DFT results

We ran r2SCAN meta-GGA on AuZrGe2 (space group I4/mmm) and found that its formation energy is -0.4 eV/atom. We ran r2SCAN+rVV10 on Al5PtNi2Co2 (space group P2/m) (remark: doubtful: it includes the strain energy of another functional's geometry) and found that its formation energy is -0.7 eV/atom. When CuRbFCl2 (space group I4/mcm) is calculated with r2SCAN meta-GGA, the formation energy is -1.7 eV/atom. When Na5Y4Si4O16F (space group I-4) is calculated with r2SCAN meta-GGA, the formation energy is -3.2 eV/atom. When NiAlSb (space group Pmma) (no spin) is calculated with r2SCAN+rVV10, the formation energy is -0.4 eV/atom. When SnInNb6 (space group Amm2) is calculated with r2SCAN meta-GGA, the formation energy is -0.1 eV/atom. When Li3Ga3As4O12 (space group I-43d) is calculated with r2SCAN meta-GGA, the formation energy is -1.7 eV/atom. When SrPd2Si (space group Pmmn) is calculated with r2SCAN meta-GGA, the formation energy is -0.8 eV/atom. When Pd2Y3Ge3 (space group Cmcm) is calculated with r2SCAN meta-GGA, the formation energy is -1.0 eV/atom. When Os3Mn (space group P63/mmc) is calculated with r2SCAN meta-GGA, the formation energy is 0.0 eV/atom. We ran r2SCAN meta-GGA on CuIrSr2C (space group P4/mmm) and found that its formation energy is -0.1 eV/atom. We ran r2SCAN meta-GGA on Pb2Fr3F7 (space group I4/mmm) and found that its formation energy is -2.7 eV/atom. When Hf3Te (space group I-4) is calculated with HSE06 hybrid DFT (remark: doubtful: it includes the strain energy of another functional's geometry), the formation energy is -0.4 eV/atom. We ran HSE06 hybrid DFT on AlCu2Ag (space group Pmm2) (remark: doubtful: it includes the strain energy of another functional's geometry) and found that its formation energy is -0.1 eV/atom. When Al3Fe5 (space group Cmmm) is calculated with DFT-LDA, the formation energy is -0.3 eV/atom. We ran BEEF-vdW on VRu2Ge (space group Fm-3m) and found that its formation energy is -0.3 eV/atom. We ran DFT-LDA on Hf4AlB2Te (space group P-6m2) (remark: doubtful: it includes the strain energy of another functional's geometry) and found that its formation energy is -0.6 eV/atom. When AcTl2CsI6 (space group R3) is calculated with r2SCAN+rVV10, the formation energy is -1.3 eV/atom. When lacunar spinel Mo4GaSe8 is calculated with r2SCAN meta-GGA, the formation energy is -0.7 eV/atom. We ran r2SCAN meta-GGA on PtMgO3 (space group P21/c) and found that its formation energy is -1.5 eV/atom. We ran optB88-vdW on BiPdLa (space group F-43m) and found that its formation energy is -1.0 eV/atom. We ran r2SCAN meta-GGA on Nb2SiO (space group P4/mmm) and found that its formation energy is -1.2 eV/atom. We ran PET-OMat-S (machine-learned potential) on V5Pd2 (space group I4/mmm) and found that its formation energy is -0.2 eV/atom. We ran r2SCAN+rVV10 on HfAg3Cl8 (space group C222) and found that its formation energy is -1.3 eV/atom.